Pd₅PtSn₈ (space group P2/m) by GGA-PBEsol => volume of the conventional unit cell (Z = 1) 291.3 Å³
NiPt2 (space group Pnma) by r²SCAN => volume of the conventional unit cell (12 atoms) 168.0 Å³
Ga3Al2Sb5 (space group R3m) by SevenNet-0 (machine-learned potential) => volume of the conventional unit cell (hexagonal axes) 905.5 Å³, number of formula units Z 3
SiPN₃ (space group Amm2) by r²SCAN => volume of the conventional unit cell 108.0 Å³, number of atoms in the cell 10
cubic ZnS by RPBE => volume of the conventional unit cell (8 atoms) 170.5 Å³
MgFeSe2 (space group Cm) by GGA-PBE => volume of the conventional unit cell (Z = 6) 600.8 Å³
Ag2VAlO4 (space group Imma) by PBE+U => volume of the conventional unit cell 361.3 Å³, number of atoms in the cell 32
Rb₄Hf₂B₇N₇F₁₂ (space group P1) by r²SCAN => volume of the conventional unit cell (32 atoms) 475.2 Å³, volume per atom 14.85 Å³
Ba(N₃)₂ (space group P2₁/m) by DFT-LDA => volume of the conventional unit cell (Z = 2) 209.3 Å³, volume per atom 14.95 Å³
A15 Nb₃Si (space group Pm-3n) by DFT-LDA => volume of the conventional unit cell 127.8 Å³, number of formula units Z 2
BiPO₄ (space group I4₁/a) by GGA-PBE => volume of the conventional unit cell 291.6 Å³, number of formula units Z 4, volume per atom 12.15 Å³
MnAl (space group Pm-3m) by GGA-PBEsol => volume of the conventional unit cell (2 atoms) 24.77 Å³
NaGaGeTe₃ (space group Cmcm) by r²SCAN+rVV10 => volume of the conventional unit cell (24 atoms) 691.0 Å³
In (space group I4/mmm) by PBE+D3(BJ) => volume of the conventional unit cell 52.73 Å³, number of atoms in the cell 2
LiScSe2 (space group P-3m1) by r²SCAN => volume of the conventional unit cell (4 atoms) 82.55 Å³
BiPt2Te3 (space group P3m1) by r²SCAN => volume of the conventional unit cell 156.1 Å³, number of atoms in the cell 6
La₄AuAsSe₂ (space group P2/m) by r²SCAN+rVV10 => volume of the conventional unit cell 231.7 Å³, number of formula units Z 1
LaGeBi (space group Cmcm) by r²SCAN => volume of the conventional unit cell (12 atoms) 345.4 Å³
K₂O₆IBr (space group R3m) by DFT-LDA => volume of the conventional unit cell (hexagonal axes) 473.2 Å³, number of formula units Z 3, volume per atom 15.77 Å³
CuPt-ordered In₂SbAs by PET-OMAD-S (machine-learned potential) => volume of the conventional unit cell (hexagonal axes) 376.7 Å³, number of formula units Z 3, volume per atom 31.40 Å³
La₂MgSi₂ (space group P4/mbm) by GGA-PBEsol => volume of the conventional unit cell (10 atoms) 244.9 Å³, volume per atom 24.49 Å³
FeZrF₆ (space group C2/m) by r²SCAN => volume of the conventional unit cell (Z = 2) 258.4 Å³
Ni₇Ir₃ (space group C2/m) by r²SCAN => volume of the conventional unit cell (Z = 2) 237.0 Å³, volume per atom 11.85 Å³
RbLuTe₂ (space group R-3m) by r²SCAN => volume of the conventional unit cell (hexagonal axes) 435.2 Å³, number of atoms in the cell 12
Pt₃Cu₄ (space group R3m) by PET-OMAD-S (machine-learned potential) => volume of the conventional unit cell (hexagonal axes) 276.7 Å³, number of atoms in the cell 21
Zr₅NiAs₃ (space group P6₃/mcm) by r²SCAN => volume of the conventional unit cell 326.3 Å³, number of formula units Z 2
Mn6ZnGe (space group P-6m2) by HSE => volume of the conventional unit cell 133.4 Å³, number of formula units Z 1
NbVO₅ (space group P2₁/m) by r²SCAN+D3(BJ) => volume of the conventional unit cell 167.9 Å³, number of formula units Z 2
AgHg2AlS4 (space group I-42m) by PET-OMat-S (machine-learned potential) => volume of the conventional unit cell 387.2 Å³, number of atoms in the cell 16, volume per atom 24.20 Å³
MgIn₄ON₄ (space group Cmc2₁) by r²SCAN+rVV10 => volume of the conventional unit cell (40 atoms) 593.6 Å³, volume per atom 14.84 Å³
In₃GaP₄ (space group Pmm2) by GGA-PBEsol => volume of the conventional unit cell (8 atoms) 191.8 Å³
PmMg₉Zn₆Bi₁₁ (space group P1) by r²SCAN => volume of the conventional unit cell (Z = 1) 804.1 Å³